Cu₂AuSi [Pmm2, No. 25] by DFT-r2SCAN → interband contribution to ε_2 at 3 eV 12, interband contribution to ε_2 at 5 eV 7.0
SrIr₂Al₁₀ [Cmcm, No. 63] by DFT-r2SCAN → interband contribution to ε_2 at 3 eV 19, interband contribution to ε_2 at 5 eV 8.9
NbAl [Cmmm] by DFT-r2SCAN → interband contribution to ε_2 at 3 eV 17, interband contribution to ε_2 at 5 eV 8.1
YThPd₆ [P4/mmm, No. 123] by DFT-r2SCAN → interband contribution to ε_2 at 3 eV 25, interband contribution to ε_2 at 5 eV 11
La2Ni7Al3 [P2/m] by DFT-r2SCAN → interband contribution to ε_2 at 0.5 eV 99, interband contribution to ε_2 at 0.75 eV 57, interband contribution to ε_2 at 1 eV 39, interband contribution to ε_2 at 1.25 eV 30, interband contribution to ε_2 at 1.5 eV 23, interband contribution to ε_2 at 2 eV 16
La₂ScIn₃ [P4/mmm, No. 123] by DFT-r2SCAN → interband contribution to ε_2 at 3 eV 11, interband contribution to ε_2 at 5 eV 9.1
Ca₂PdN [Cmcm, No. 63] by DFT-r2SCAN → interband contribution to ε_2 at 0.5 eV 0.66, interband contribution to ε_2 at 0.75 eV 4.2, interband contribution to ε_2 at 1 eV 11, interband contribution to ε_2 at 1.25 eV 9.0, interband contribution to ε_2 at 1.5 eV 8.5, interband contribution to ε_2 at 2 eV 11
SmZn₂ [Imma, No. 74] by DFT-r2SCAN → interband contribution to ε_2 at 0.5 eV 49, interband contribution to ε_2 at 0.75 eV 46, interband contribution to ε_2 at 1 eV 38, interband contribution to ε_2 at 1.25 eV 31, interband contribution to ε_2 at 1.5 eV 20, interband contribution to ε_2 at 2 eV 16
Y₂AsO [Pmmn, No. 59] by DFT-r2SCAN → interband contribution to ε_2 at 0.5 eV 1.8, interband contribution to ε_2 at 0.75 eV 1.6, interband contribution to ε_2 at 1 eV 6.7, interband contribution to ε_2 at 1.25 eV 13, interband contribution to ε_2 at 1.5 eV 6.0, interband contribution to ε_2 at 2 eV 3.9
Mg₇In₄ [P-6m2, No. 187] by DFT-r2SCAN → interband contribution to ε_2 at 0.5 eV 57, interband contribution to ε_2 at 0.75 eV 37, interband contribution to ε_2 at 1 eV 29, interband contribution to ε_2 at 1.25 eV 27, interband contribution to ε_2 at 1.5 eV 44, interband contribution to ε_2 at 2 eV 42
LaAu₉Ga₃ [C2/m, No. 12] by DFT-r2SCAN → interband contribution to ε_2 at 0.5 eV 124, interband contribution to ε_2 at 0.75 eV 75, interband contribution to ε_2 at 1 eV 50, interband contribution to ε_2 at 1.25 eV 35, interband contribution to ε_2 at 1.5 eV 27, interband contribution to ε_2 at 2 eV 15
TiCoAl [Pnma, No. 62] by DFT-r2SCAN → interband contribution to ε_2 at 0.5 eV 62, interband contribution to ε_2 at 0.75 eV 52, interband contribution to ε_2 at 1 eV 41, interband contribution to ε_2 at 1.25 eV 35, interband contribution to ε_2 at 1.5 eV 37, interband contribution to ε_2 at 2 eV 28
CuSbTe [Pnma, No. 62] by r2SCAN+rVV10 → interband contribution to ε_2 at 3 eV 16, interband contribution to ε_2 at 5 eV 9.8
YSc₂HfRh₄ [R-3m, No. 166] by DFT-r2SCAN → interband contribution to ε_2 at 0.5 eV 59, interband contribution to ε_2 at 0.75 eV 33, interband contribution to ε_2 at 1 eV 24, interband contribution to ε_2 at 1.25 eV 17, interband contribution to ε_2 at 1.5 eV 13, interband contribution to ε_2 at 2 eV 11
RhCuSi [P4/nmm, No. 129] by DFT-r2SCAN → interband contribution to ε_2 at 0.5 eV 11, interband contribution to ε_2 at 0.75 eV 13, interband contribution to ε_2 at 1 eV 15, interband contribution to ε_2 at 1.25 eV 19, interband contribution to ε_2 at 1.5 eV 21, interband contribution to ε_2 at 2 eV 24
MgPd₅Ag₂ [I4/mmm, No. 139] by DFT-r2SCAN → interband contribution to ε_2 at 3 eV 10, interband contribution to ε_2 at 5 eV 4.5
V₆IrPt [Pm-3, No. 200] by DFT-r2SCAN → interband contribution to ε_2 at 0.5 eV 95, interband contribution to ε_2 at 0.75 eV 78, interband contribution to ε_2 at 1 eV 51, interband contribution to ε_2 at 1.25 eV 51, interband contribution to ε_2 at 1.5 eV 54, interband contribution to ε_2 at 2 eV 40
MgMnO4 [C2221] by r2SCAN+U → interband contribution to ε_2 at 3 eV 2.1, interband contribution to ε_2 at 5 eV 5.5
Ca₂ZnGe₃ [P6₃/mmc, No. 194] by DFT-r2SCAN → interband contribution to ε_2 at 3 eV 21, interband contribution to ε_2 at 5 eV 5.7
2H-NbTe2 [P63/mmc] by r2SCAN+rVV10 → interband contribution to ε_2 at 0.5 eV 17, interband contribution to ε_2 at 0.75 eV 12, interband contribution to ε_2 at 1 eV 12, interband contribution to ε_2 at 1.25 eV 10, interband contribution to ε_2 at 1.5 eV 6.9, interband contribution to ε_2 at 2 eV 9.1
MgAg₂Sn [P4/mmm, No. 123] by DFT-r2SCAN → interband contribution to ε_2 at 0.5 eV 63, interband contribution to ε_2 at 0.75 eV 35, interband contribution to ε_2 at 1 eV 25, interband contribution to ε_2 at 1.25 eV 16, interband contribution to ε_2 at 1.5 eV 14, interband contribution to ε_2 at 2 eV 31
Sr2YScSe4 [P2/m] by r2SCAN+rVV10 → interband contribution to ε_2 at 3 eV 0.56, interband contribution to ε_2 at 5 eV 6.3
HfTa2Ga4 [I4/mmm] by DFT-r2SCAN → interband contribution to ε_2 at 0.5 eV 59, interband contribution to ε_2 at 0.75 eV 50, interband contribution to ε_2 at 1 eV 33, interband contribution to ε_2 at 1.25 eV 30, interband contribution to ε_2 at 1.5 eV 28, interband contribution to ε_2 at 2 eV 21
Mg₈PdIn₂ [I4/mmm, No. 139] by DFT-r2SCAN → interband contribution to ε_2 at 0.5 eV 87, interband contribution to ε_2 at 0.75 eV 60, interband contribution to ε_2 at 1 eV 51, interband contribution to ε_2 at 1.25 eV 55, interband contribution to ε_2 at 1.5 eV 50, interband contribution to ε_2 at 2 eV 26